DFT results

* NiAu2 in C2/m, at 8 GPa: PBEsol maximum distance from Ni to its first-shell neighbors 2.797 Å, (V − V0)/V0 -3.824 %
* Co21NiPt2 in Immm, at 3 GPa: PBEsol maximum distance from Ni to its first-shell neighbors 2.480 Å, (V − V0)/V0 -1.169 %